DFT results

formula; symmetry; functional; result
SrBiO2Br; No. 62; HSE06+D3; formation energy -2.05 eV/atom
Y4Ru2Zn; No. 166; r²SCAN; "colour CIELAB (L*) 78; colour CIELAB (a*) 1; colour CIELAB (b*) 4; colour CIELAB (C*) 4"
Pd7AgCuSn3; No. 44; BLYP; density of states within about 0.4 eV of the Fermi level 0.393 states/eV per atom
C10H10N2O2S; No. 9; r2SCAN+rVV10 shifted to the HSE06 gap; "refractive index at 589 nm (at 28° from a) 1.74; refractive index at 589 nm (along b) 1.78; refractive index at 589 nm (at 52° from c) 1.96"